Crystal; Symmetry; Case; Theory; a-axis κ_ph within one 100 nm crystallite [W m-1 K-1]; b-axis lattice thermal conductivity of a single 100 nm grain [W m-1 K-1]; κ_L along c in a single 100 nm grain [W m-1 K-1]
monoclinic SbOSe; C2; at T = 600 K; r2SCAN+rVV10; 0.84; 1.4; 0.56
ZnPdPt2O6; Cmmm; at 600 K; r2SCAN meta-GGA; 4.8; 4.3; 8.5